derived from the RPA on the volume (on r2SCAN's orbitals) predicts that Mg2PN3 in Cmc21 has a density calculated in the random-phase approximation of 3.118 g/cm3.